Cs3Rb2Na3Br8 (Pmmm) was studied in r2SCAN+rVV10, where its volume of the conventional unit cell equals 578.6 Å³ and its number of atoms in the cell equals 16.

Within SevenNet-0+D3(BJ) (machine-learned potential), Cs$_2$Li$_2$SiO$_4$ (#2) is found to have a cell volume of 287.6 Å³ and a number of atoms in the cell of 18.

SnGe$_4$Se$_4$Te (#160) was studied in r2SCAN meta-GGA, where its cell volume (hexagonal axes) equals 764.5 Å³, its number of atoms in the cell equals 30 and its volume per atom equals 25.48 Å³.

LiPa$_2$TaO$_8$ (#65) was studied in r2SCAN meta-GGA, where its volume of the unit cell (24 atoms) equals 326.2 Å³ and its volume per atom equals 13.59 Å³.

CaZrSn$_2$O$_7$ (#5) was studied in MACE-MPA-0 (machine-learned potential), where its volume of the unit cell (22 atoms) equals 347.4 Å³ and its volume per atom equals 15.79 Å³.

Within r2SCAN meta-GGA, Ti2TaC (P21/m) is found to have a unit cell volume of 231.8 Å³ and a number of formula units Z of 4.

Ba$_2$Y$_2$O$_5$ (#12) was studied in r2SCAN meta-GGA, where its cell volume equals 312.7 Å³, its number of atoms in the cell equals 18 and its volume per atom equals 17.37 Å³.

Ga$_5$As$_4$Sb (#160) was studied in DFT (PBEsol), where its volume of the conventional unit cell (hexagonal axes) equals 715.4 Å³, its number of atoms in the cell equals 30 and its volume per atom equals 23.85 Å³.

Within DFT (PBEsol), Fe$_2$Pd$_7$ (#69) is found to have a volume of the unit cell (Z = 4) of 505.5 Å³.

Within r2SCAN meta-GGA, ThHfCo$_2$H$_6$ (#166) is found to have a cell volume (hexagonal axes, 30 atoms) of 276.6 Å³.

Within DFT (PBEsol), SnSi$_3$C$_4$ (#156) is found to have a volume of the conventional unit cell (8 atoms) of 93.57 Å³ and a volume per atom of 11.70 Å³.

Within r2SCAN meta-GGA, Zr4PtCu (I422) is found to have a volume of the conventional unit cell (Z = 2) of 235.7 Å³ and a volume per atom of 19.64 Å³.

Within r2SCAN+rVV10, MgTlBi (Pnma) is found to have a cell volume of 355.0 Å³ and a number of formula units Z of 4.

Within vdW-DF3-opt2, HfZrTaN$_3$ (#15) is found to have a unit cell volume of 272.4 Å³, a number of atoms in the cell of 24 and a volume per atom of 11.35 Å³.

Within DFT (PBEsol), GaAlN2 (P4/mmm) is found to have a volume of the conventional unit cell of 35.50 Å³ and a number of atoms in the cell of 4.

Within DFT-LDA, Cd$_2$SSe (#115) is found to have a volume of the conventional unit cell of 205.4 Å³, a number of formula units Z of 2 and a volume per atom of 25.68 Å³.

Within DFT-LDA, Ag2S3 (Fdd2) (remark: doubtful: it relaxed to a cell whose proportions differ from the given one's by over 8%) is found to have a unit cell volume of 804.8 Å³ and a number of atoms in the cell of 40.

Within HSE06 hybrid DFT, Ca$_2$PtRh$_3$ (#166) is found to have a volume of the unit cell (hexagonal axes) of 319.6 Å³, a number of atoms in the cell of 18 and a volume per atom of 17.75 Å³.

Within rVV10, Ta2CuAl3 (R-3m) is found to have a unit cell volume (hexagonal axes) of 274.6 Å³, a number of formula units Z of 3 and a volume per atom of 15.25 Å³.

Within DFT (PBE), CdHgBe$_2$Se$_4$ (#156) is found to have a volume of the unit cell of 186.4 Å³, a number of formula units Z of 1 and a volume per atom of 23.30 Å³.

KTlO$_2$ (#194) was studied in DFT-LDA, where its volume of the conventional unit cell equals 121.2 Å³ and its number of atoms in the cell equals 8.

diamond-cubic Ge (Fd-3m) was studied in r2SCAN meta-GGA, where its conventional cell volume equals 183.1 Å³ and its number of atoms in the cell equals 8.

Within DFT-LDA, fcc platinum is found to have a cell volume of 58.81 Å³, a number of atoms in the cell of 4 and a volume per atom of 14.70 Å³.

Within r2SCAN meta-GGA, AuPdIn (#12) is found to have a unit cell volume of 211.1 Å³ and a number of atoms in the cell of 12.